Formula	Space group	System	Functional	Remark	Result	experiment
tetragonal Ca1 In8 Rh4	I4/mmm, #139	-	r2SCAN meta-GGA	-	partial DOS of Ca 3d states at EF per eV and Ca atom 0.36; partial DOS of Rh 4d states at EF per eV and Rh atom 0.62; partial DOS of In 5s states at EF per eV and In atom 0.051; partial DOS of In 5p states at EF per eV and In atom 0.34	-
TaCo2Cu	P4/mmm	-	EAM (force field)	doubtful: it relaxed to a cell whose proportions differ from the given one's by over 8%	lowest zone-center optical phonon frequency (negative if imaginary) 145.3 cm-1	-
orthorhombic As1 Pd1 Pt14	Amm2, #38	-	r2SCAN meta-GGA	-	cell volume per atom 15.5 Å3/atom	-
tetragonal Hf1 Te1	P4/nmm, #129	biaxially strained by +1.2% in the (001) plane	DFT-LDA	-	cell volume per atom 22.9 Å3/atom	-
orthorhombic Ba1 Bi2 Rh2	Fddd, #70	-	r²SCAN+rVV10	-	g(EF) 0.68 per eV per atom	-
monoclinic Ag2 Se3 Te1 Y2	Cm, #8	n-type carriers	r²SCAN + SOC	-	S (300 K, doping 1e+18 cm⁻³) -412 μV K⁻¹; S (300 K, doping 1e+19 cm⁻³) -224 μV K⁻¹; S (300 K, doping 1e+20 cm⁻³) -87 μV K⁻¹; S (300 K, doping 1e+21 cm⁻³) -42 μV K⁻¹	-
trigonal Ag1 Ir1 O6 Pt1	P-31c, #163	-	r2SCAN meta-GGA	-	F_vib including zero-point energy at 50 K 66 meV atom⁻¹; F_vib including zero-point energy at 100 K 64 meV atom⁻¹; F_vib including zero-point energy at 200 K 54 meV atom⁻¹; F_vib including zero-point energy at 298 K 37 meV atom⁻¹; F_vib including zero-point energy at 600 K -52 meV atom⁻¹; F_vib including zero-point energy at 1000 K -225 meV atom⁻¹	-
AsP3	Pm	-	r²SCAN+rVV10	-	bulk elastic modulus 34 GPa	-
monoclinic Ag2AtF·H2O	P2_1, #4	-	r²SCAN+rVV10 shifted to the HSE06 gap	-	computed E_onset − Eg 0.03 eV; direct absorption onset at α = 10 μm⁻¹ 2.59 eV; coefficient of direct absorption for 589 nm light 4.1 per μm; ideal solar cell efficiency for a 0.5 μm thick absorber with direct absorption only 29.6 %	-
triclinic C19H14N2O3	P-1, #2	-	r²SCAN+rVV10 shifted to the HSE06 gap	-	direct absorption onset at α = 1 μm⁻¹ 3.74 eV; computed E_onset − Eg 0.03 eV; direct absorption onset at α = 10 μm⁻¹ 3.80 eV; coefficient of direct absorption for 589 nm light 0.00 per μm; ideal solar cell efficiency for a 0.5 μm thick absorber with direct absorption only 0.4 %	-
Pt2Se3	R-3m	-	r²SCAN+rVV10	-	modulus of elasticity in shear 34.5 GPa; Young's modulus 86.7 GPa; Poisson's ratio 0.26; calculated density 10.3 g/cm3; B 43.9 GPa; universal anisotropic index 2.9	-
monoclinic Na2 O7 P2 Pd1	C2/c, #15	free holes	r²SCAN + SOC	The holes are so heavy that they may hop rather than move in bands, which the calculation assumes	S (900 K, doping 1e+18 cm⁻³) 820 μV K⁻¹; S (900 K, doping 1e+19 cm⁻³) 622 μV K⁻¹; S (900 K, doping 1e+20 cm⁻³) 424 μV K⁻¹; S (900 K, doping 1e+21 cm⁻³) 222 μV K⁻¹	-
palmierite-type Ba3Nb2O8	-	free holes	r²SCAN + SOC	-	S (300 K, doping 1e+18 cm⁻³) 764 μV K⁻¹; S (300 K, doping 1e+19 cm⁻³) 566 μV K⁻¹; S (300 K, doping 1e+20 cm⁻³) 370 μV K⁻¹; S (300 K, doping 1e+21 cm⁻³) 181 μV K⁻¹	-
ErAgSn	P-62m	-	r2SCAN meta-GGA	-	average interband ε₂ between 800 and 2500 nm 20	-
rhombohedral Se6 Ti3 V1	R-3, #148	-	r2SCAN meta-GGA	-	modulus of elasticity in shear 45.0 GPa; Young's modulus 107 GPa; Poisson's ratio 0.19; calculated density 5.39 g/cm3; B 56.5 GPa; universal anisotropic index 0.17	-
orthorhombic Cl1 O3 Se1 Sm1	Pnma, #62	substitutional S impurity at the Cl site (S_Cl)	HSE06 hybrid DFT	further charges may be stable; 4f levels left out	(2+/+) double donor level above the valence band 1.73 eV; (2+/+) double donor level below the conduction band 4.31 eV; (+/0) donor level above the valence band 2.06 eV; donor ionization energy (+/0) 3.98 eV; acceptor ionization energy (0/-) 2.67 eV; (0/-) acceptor level below the conduction band 3.37 eV	-
tetragonal Ga5 Mn2 Ta1	I4/mmm, #139	-	r²SCAN + SOC	-	orbital contribution to the Ta magnetic moment with spins oriented along the c axis -0.007 μ_B	-
tetragonal Be3 Te4 Zn1	P-4m2, #115	-	r2SCAN meta-GGA	-	magnetization M 0.00 Bohr magnetons per atom	-
amorphous Ge28Te62Se10	-	-	r²SCAN+rVV10	a learned potential made the glass; this method failed its lab check; its conductivities tend to be low	kAF (T = 300 K) 0.130 W m⁻¹ K⁻¹; thermal diffusivity D at T = 300 K 0.110 mm²/s	-
LuAlO3	P63cm	temperature: 300	Boltzmann equation in PET-MAD, on a structure that the potential relaxed and DFT didn't	-	MLIP-BTE ⟨κ_lat⟩ at 300 K 13.27 W m⁻¹ K⁻¹; κph at 300 K along the most thermally conductive direction, from the BTE using a machine learning potential (MLP) 15.56 W m⁻¹ K⁻¹; smallest eigenvalue of κ_lat (ML potential, phonon BTE, T = 300 K) 12.13 W m⁻¹ K⁻¹; MLIP-based Boltzmann-transport lattice thermal conductivity anisotropy (highest/lowest direction) at 300 K 1.28; orientation-averaged phonon thermal conductivity at 300 K excluding phonon-isotope scattering (BTE with MLIP force constants) 13.40 W m⁻¹ K⁻¹; mean relative phonon linewidth at 300 K (BTE, machine-learning potential) 1.43 %	LuAlO3 (perovskite, Pnma): thermal conductivity = 11 W/(m K) (298 K, undoped, average of literature values)
trigonal Bi1 La3 Se2	P-3m1, #164	biaxially strained by +1% in the (0001) plane	r2SCAN meta-GGA	-	strain perpendicular to the (0001) plane -1.097 %	-
tetragonal Ge1 Mg1 P2	P-4m2, #115	-0.5% strain applied along the [100] axis	r2SCAN meta-GGA	-	cell length c 5.931 angstrom; calculated density 3.022 g/cm3; nearest-neighbor distance averaged over all atoms 2.391 angstrom; minimum distance from Mg to its nearest neighbors 2.495 angstrom; maximum first-shell Mg–neighbour separation r_max 2.497 angstrom; mean transverse strain ε_trans 0.099 %	unstrained Ge1 Mg1 P2 (sphalerite, F-43m): density = 2.92 g/cm³ (298 K, X-ray)
P42/mnm GeO2(110) on Fm-3m MgO(100), fit 2	-	-	r²SCAN+rVV10	-	ideal work of separation 0.717 J/m²; minimum interfacial distance 2.15 angstrom; interface dipole potential 0.308 eV	-
trigonal Ir2 Zr3	P-3m1, #164	-	r2SCAN meta-GGA	-	g(EF) 0.58 per eV per atom	-